According to HSE06+D3, K2SnSe3 (P-1) has a cell volume V (Z = 2) of 372.1 Å³.
According to DFT (r2SCAN), Ti2Si2O7 (C2/m) (remark: doubtful: it relaxed to a cell whose proportions differ from the given one's by over 8%) has a cell volume V (22 atoms) of 241.8 Å³.